Calculated properties

| compound | symmetry | functional | result | experiment |
|---|---|---|---|---|
| monoclinic BiRhTe (bismuth rhodium telluride) | No. 14 | r2SCAN | hull distance 6 meV per atom; cohesive energy 3.74 eV/atom; total DOS at the Fermi energy 0.23 per eV per atom; band value of the electronic specific heat coefficient 1.62 mJ/(mol K²); crystallographic density Dx 9.93 g/cc; formation enthalpy with spin-orbit coupling -0.378 eV/atom | BiRhTe (pyrite type): density 10.61 g/cm³ (298 K, X-ray density) |
| orthorhombic MgIr₅Zn₆ intermetallic | No. 71 | r2SCAN | hull distance 49 meV per atom; cohesive energy 4.11 eV/atom; total DOS at the Fermi energy 0.28 per eV per atom; band value of the electronic specific heat coefficient 7.9 mJ/(mol K²); crystallographic density Dx 13.82 g/cc; formation enthalpy with spin-orbit coupling -0.238 eV/atom | - |
| monoclinic Ni₂Pd₈Al intermetallic | No. 12 | r2SCAN | hull distance 39 meV per atom; cohesive energy 4.38 eV/atom; total DOS at the Fermi energy 0.75 per eV per atom; band value of the electronic specific heat coefficient 19.6 mJ/(mol K²); crystallographic density Dx 10.62 g/cc | - |
| tetragonal Ba₆Ga₂O₈(O₂) | No. 87 | a learned potential, harmonic, on a structure that the potential relaxed and DFT didn't | upper edge divided by lower edge of the lowest-frequency gap in the phonon spectrum computed with a machine-learning force field (1 without a gap) 1.17; vibrational zero-point energy calculated with a machine learning force field 48.7 meV per atom; vibrational entropy at 298 K by a learned potential 499 J/(mol K) | - |